Calculated properties

V6Si5 [Ibam] by r2SCAN meta-GGA -> volume of the unit cell 568.9 Å³, number of atoms in the cell 44
rock-salt CsCl [Fm-3m] by DFT-LDA -> volume of the unit cell (8 atoms) 310.4 Å³
spinel MnRh2O4 by r2SCAN+U -> unit cell volume 643.4 Å³, number of atoms in the cell 56
Ga4Al3As7 [Cm] by MACE-MPA-0 (machine-learned potential) -> unit cell volume 658.9 Å³, number of atoms in the cell 28
Ti2Ru3Al [P4/mmm] by N12 -> unit-cell volume 83.00 Å³, number of atoms in the cell 6
TaCu [Pm-3m] by EAM (force field) -> unit-cell volume (Z = 1) 29.08 Å³
Sc2Hf3C2N3 [I4/mmm] by r2SCAN meta-GGA -> conventional cell volume (20 atoms) 238.0 Å³, volume per atom 11.90 Å³
LiYS2 [P4/mmm] by PET-OMat-S (machine-learned potential) -> volume of the conventional unit cell 81.43 Å³, number of atoms in the cell 4
C54 TiGe2 by DFT-LDA -> volume of the unit cell (24 atoms) 366.3 Å³
Ti2NbMo3 [Pm] by PET-OMat-S (machine-learned potential) -> unit cell volume 98.06 Å³, number of formula units Z 1, volume per atom 16.34 Å³
BeHF [Aem2] by r2SCAN+rVV10 -> conventional cell volume (Z = 12) 358.2 Å³
NaYRuH6 [F-43m] by PET-OMAD-S (machine-learned potential) -> cell volume V 334.7 Å³, number of atoms in the cell 36, volume per atom 9.296 Å³
Cu2ZnSiSe4 [I-4] by r2SCAN meta-GGA -> volume of the conventional unit cell 338.1 Å³, number of formula units Z 2
SnS2 [C2/m] by MACE-MPA-0+D3(BJ) (machine-learned potential) -> cell volume 399.1 Å³, number of formula units Z 6
Mo12Rh3Pb [Fm-3] by r2SCAN meta-GGA -> unit cell volume 1007 Å³, number of atoms in the cell 64
Li2TiF6 [P-31m] by WC -> cell volume (9 atoms) 92.24 Å³
ordered SrIrZn0.5Cd1.5 [Pm] by MACE-MPA-0 (machine-learned potential) -> cell volume 201.7 Å³, number of atoms in the cell 8, volume per atom 25.22 Å³
cubic SrHfO3 by PET-OMAD-S (machine-learned potential) -> unit cell volume 68.75 Å³, number of atoms in the cell 5
Ga3AlSb2As2 [Pm] by DFT (PBEsol) -> cell volume V 204.5 Å³, number of formula units Z 1
Pd3InPbSe2 [R-3m] by r2SCAN meta-GGA -> unit cell volume (hexagonal axes) 438.1 Å³, number of atoms in the cell 21
HgCd2STe2 [C2] by HSE06 hybrid DFT -> cell volume (Z = 2) 341.8 Å³, volume per atom 28.48 Å³
Cu5S4 [I-42m] by r2SCAN meta-GGA -> unit cell volume 294.3 Å³, number of formula units Z 2
CuZn2AlTe4 [I-42m] by HSE06+D3 -> conventional cell volume (16 atoms) 430.6 Å³, volume per atom 26.91 Å³
ThIr [Cmcm] by r2SCAN meta-GGA -> unit cell volume 187.6 Å³, number of formula units Z 4